Computed values

r²SCAN+D3(BJ) gives W2NbS2Se2Te2 (P3m1) a cell volume V (9 atoms) of 197.0 Å³.